{"formula": "C8H10K2N2Zn", "sg": "C2/c", "xc": "r2SCAN+rVV10", "stiffness matrix element C44 [GPa]": 4.6, "stiffness matrix element C55 [GPa]": 8.3, "stiffness matrix element C66 [GPa]": 5.1, "stiffness matrix element C15 [GPa]": 2.3, "stiffness matrix element C25 [GPa]": 1.9, "stiffness matrix element C35 [GPa]": -0.1}
{"formula": "Al2Y", "sg": "P63/mmc", "xc": "DFT-r2SCAN", "resistivity × MFP, worst axis [×10⁻¹⁶ Ω m²]": 40.8}
{"formula": "CoFeEuP2", "sg": "I-4m2", "xc": "DFT-PBEsol", "min. optical phonon freq. at Γ (imag. as negative) [cm^-1]": 121.6}
{"formula": "PdK3H5", "sg": "P4/mbm", "xc": "DFT-r2SCAN", "energy separation ΔE to the next valence band [eV]": 0.13}